Computed values

formula	space group	method	remark	result
BCuPt3	P-62m, hexagonal	r2SCAN	-	magnetic moment 0.00 μB/formula unit
Al4Fe5Ga	P4/mmm, tetragonal	OFR2	other calculations of this phase find no net moment	total spin moment 3.48 μB per formula unit